Simulation summary

MS-B86bl predicts that ordered InP0.375Sb0.625 in Cm, No. 8 (ordered, space group Cm, 42% unlike pairs) (remark: doubtful: it includes the strain energy of another functional's geometry) has an energy relative to the Cm order with 54% unlike pairs of 4.024 meV/atom.